First-principles data

| Compound | Symmetry | Theory | Result |
|---|---|---|---|
| Heusler MnFe2Si | - | r²SCAN | volume of the unit cell 170.7 Å³; number of atoms in the cell 16; volume per atom 10.67 Å³ |
| trigonal Ba3CdTa2O9 | P-3m1 | r²SCAN | unit cell volume (Z = 1) 218.2 Å³; volume per atom 14.55 Å³ |
| Ni2CuIn3 | P-3m1 | HSE12s | cell volume V 93.49 Å³; number of atoms in the cell 6; volume per atom 15.58 Å³ |
| tetragonal BaAgTeF | P4/nmm | r²SCAN | unit cell volume (Z = 2) 200.7 Å³ |
| tetragonal ZrTa2Mo | P4/mmm | r²SCAN | conventional cell volume 74.25 Å³; number of atoms in the cell 4; volume per atom 18.56 Å³ |
| orthorhombic ZnTiO3 | Pnma | MACE-MPA-0+D3(BJ) (machine-learned potential) | conventional cell volume 200.9 Å³; number of atoms in the cell 20 |
| trigonal ScInSnF6 | P3 | rVV10 | unit cell volume (Z = 1) 153.5 Å³ |
| orthorhombic Mo3B4 | Immm | r²SCAN | unit-cell volume (Z = 2) 134.4 Å³ |